Calculated properties

* hcp Sc [P63/mmc]: optB88-vdW cell volume (2 atoms) 47.96 Å³, volume per atom 23.98 Å³